{"compound": "ScGeSe₃", "space_group": "Cmc2₁, orthorhombic", "system": "electrons as charge carriers", "method": "r2SCAN + spin-orbit coupling", "remark": "The undoped crystal's own electrons and holes change the coefficient by 10 μV/K or more up to 10²¹ per cm³ at 300 K, up to 10²¹ at 600 K and up to 10²¹ at 900 K, and the second set's often at heavier doping and lower temperature too. Those values, of which some even have their sign reversed, hang on the overlap, and on giving electrons and holes the same relaxation time. r2SCAN can close a real gap. HSE06 gives these bands no gap", "Seebeck coefficient at 600 K (doping 1e+18 per cm³) [μV/K]": 0, "Seebeck coefficient at 600 K (doping 1e+19 per cm³) [μV/K]": 0, "Seebeck coefficient at 600 K (doping 1e+20 per cm³) [μV/K]": 0, "Seebeck coefficient at 600 K (doping 1e+21 per cm³) [μV/K]": 1}
{"compound": "CaThBr₆ (calcium thorium bromide)", "space_group": "Pmma, orthorhombic", "system": "electrons as charge carriers", "method": "HSE06 + spin-orbit coupling", "Seebeck coefficient at 600 K (doping 1e+18 per cm³) [μV/K]": -628, "Seebeck coefficient at 600 K (doping 1e+19 per cm³) [μV/K]": -429, "Seebeck coefficient at 600 K (doping 1e+20 per cm³) [μV/K]": -231, "Seebeck coefficient at 600 K (doping 1e+21 per cm³) [μV/K]": -51}
{"compound": "LiSiBO4", "space_group": "I-4", "system": "holes", "method": "HSE06 + spin-orbit coupling", "Seebeck coefficient at 600 K (doping 1e+18 per cm³) [μV/K]": 849, "Seebeck coefficient at 600 K (doping 1e+19 per cm³) [μV/K]": 651, "Seebeck coefficient at 600 K (doping 1e+20 per cm³) [μV/K]": 453, "Seebeck coefficient at 600 K (doping 1e+21 per cm³) [μV/K]": 259}
{"compound": "B2 rhodium aluminide", "space_group": "Pm3̄m, cubic", "system": "electrons as charge carriers", "method": "HSE06 + spin-orbit coupling", "Seebeck coefficient at 600 K (doping 1e+18 per cm³) [μV/K]": -6, "Seebeck coefficient at 600 K (doping 1e+19 per cm³) [μV/K]": -6, "Seebeck coefficient at 600 K (doping 1e+20 per cm³) [μV/K]": -6, "Seebeck coefficient at 600 K (doping 1e+21 per cm³) [μV/K]": -7}
{"compound": "ZnAl₄As₄Se", "space_group": "R3m, rhombohedral", "system": "hole carriers", "method": "r2SCAN + spin-orbit coupling", "Seebeck coefficient at 600 K (doping 1e+18 per cm³) [μV/K]": 554, "Seebeck coefficient at 600 K (doping 1e+19 per cm³) [μV/K]": 359, "Seebeck coefficient at 600 K (doping 1e+20 per cm³) [μV/K]": 187, "Seebeck coefficient at 600 K (doping 1e+21 per cm³) [μV/K]": 80}
{"compound": "fibrous red elemental phosphorus", "system": "hole carriers", "method": "HSE06 + spin-orbit coupling", "Seebeck coefficient at 600 K (doping 1e+18 per cm³) [μV/K]": 660, "Seebeck coefficient at 600 K (doping 1e+19 per cm³) [μV/K]": 462, "Seebeck coefficient at 600 K (doping 1e+20 per cm³) [μV/K]": 270, "Seebeck coefficient at 600 K (doping 1e+21 per cm³) [μV/K]": 99}
{"compound": "scandium dihydrogen phosphate", "space_group": "R3c, rhombohedral", "system": "hole carriers", "method": "r2SCAN + spin-orbit coupling", "remark": "The holes are so heavy that they may hop rather than move in bands, which the calculation assumes", "Seebeck coefficient at 600 K (doping 1e+18 per cm³) [μV/K]": 772, "Seebeck coefficient at 600 K (doping 1e+19 per cm³) [μV/K]": 574, "Seebeck coefficient at 600 K (doping 1e+20 per cm³) [μV/K]": 376, "Seebeck coefficient at 600 K (doping 1e+21 per cm³) [μV/K]": 178}
{"compound": "AgCuHgSiSe₄", "space_group": "I4̄, tetragonal", "system": "hole carriers", "method": "r2SCAN + spin-orbit coupling", "remark": "The undoped crystal's own electrons and holes change the coefficient by 10 μV/K or more up to 10¹⁸ per cm³ at 300 K, up to 10¹⁹ at 600 K and up to 10²⁰ at 900 K, and the second set's often at heavier doping and lower temperature too. Those values, of which some even have their sign reversed, hang on the gap, and on giving electrons and holes the same relaxation time. r2SCAN usually makes a gap too narrow. HSE06 gives these bands a gap of 0.80 eV", "Seebeck coefficient at 600 K (doping 1e+18 per cm³) [μV/K]": -95, "Seebeck coefficient at 600 K (doping 1e+19 per cm³) [μV/K]": 132, "Seebeck coefficient at 600 K (doping 1e+20 per cm³) [μV/K]": 312, "Seebeck coefficient at 600 K (doping 1e+21 per cm³) [μV/K]": 158}
{"compound": "GaSbS3", "space_group": "Pnma", "system": "holes", "method": "HSE06 + spin-orbit coupling", "Seebeck coefficient at 600 K (doping 1e+18 per cm³) [μV/K]": 738, "Seebeck coefficient at 600 K (doping 1e+19 per cm³) [μV/K]": 540, "Seebeck coefficient at 600 K (doping 1e+20 per cm³) [μV/K]": 342, "Seebeck coefficient at 600 K (doping 1e+21 per cm³) [μV/K]": 147}
{"compound": "Ag₅(PO₄)F₂", "space_group": "Amm2, orthorhombic", "system": "electrons as charge carriers", "method": "r2SCAN + spin-orbit coupling", "remark": "The undoped crystal's own electrons and holes change the coefficient by 10 μV/K or more up to 10¹⁹ per cm³ at 600 K and up to 10¹⁹ at 900 K, and the second set's often at heavier doping and lower temperature too. Those values hang on the gap, and on giving electrons and holes the same relaxation time. r2SCAN usually makes a gap too narrow. HSE06 gives these bands a gap of 1.47 eV", "Seebeck coefficient at 600 K (doping 1e+18 per cm³) [μV/K]": -206, "Seebeck coefficient at 600 K (doping 1e+19 per cm³) [μV/K]": -258, "Seebeck coefficient at 600 K (doping 1e+20 per cm³) [μV/K]": -118}
{"compound": "wurtzite cuprous hydride", "system": "electrons as charge carriers", "method": "HSE06 + spin-orbit coupling", "Seebeck coefficient at 600 K (doping 1e+18 per cm³) [μV/K]": -564, "Seebeck coefficient at 600 K (doping 1e+19 per cm³) [μV/K]": -367, "Seebeck coefficient at 600 K (doping 1e+20 per cm³) [μV/K]": -178, "Seebeck coefficient at 600 K (doping 1e+21 per cm³) [μV/K]": -54}
{"compound": "Ca₂MgSb₂ (calcium magnesium antimonide)", "space_group": "Cmc2₁, orthorhombic", "system": "electrons as charge carriers", "method": "r2SCAN + spin-orbit coupling", "remark": "The undoped crystal's own electrons and holes change the coefficient by 10 μV/K or more up to 10¹⁸ per cm³ at 900 K, and the second set's often at heavier doping and lower temperature too. Those values hang on the gap, and on giving electrons and holes the same relaxation time. r2SCAN usually makes a gap too narrow. HSE06 gives these bands a gap of 0.85 eV", "Seebeck coefficient at 600 K (doping 1e+18 per cm³) [μV/K]": -481, "Seebeck coefficient at 600 K (doping 1e+19 per cm³) [μV/K]": -287, "Seebeck coefficient at 600 K (doping 1e+20 per cm³) [μV/K]": -116}